DFT results

At the r²SCAN level, AlSnGaNi2 [P21/m] shows a ρ of 7.401 g/cc, an average nearest-neighbor distance of 2.447 Å, an a of 4.986 Å, a lattice parameter b of 4.107 Å, a lattice parameter c of 7.294 Å and an angle β between the conventional lattice vectors a and c of 91.03 degrees.
At the r²SCAN level, Mn5B3 [I4/mcm] shows a ρ of 7.00 g/cc, an energy relative to the most stable decomposition products of 42 meV/atom, a cohesive energy of 4.65 eV/atom and a total density of states (TDOS) at EF of 0.39 per eV per atom.
At the r²SCAN level, CdTl2GeTe4 [I-42m] shows a ρ of 6.96 g/cc, an energy relative to the most stable decomposition products of -6 meV/atom and a cohesive energy of 2.62 eV/atom.
At the GGA-PBEsol level, MoFe5 [P-62m] shows a ρ of 9.625 g/cc, an average nearest-neighbor distance of 2.435 Å, an a of 4.347 Å, a lattice parameter c of 3.955 Å and an average of the 12 shortest interatomic distances from the Fe site of 2.476 Å.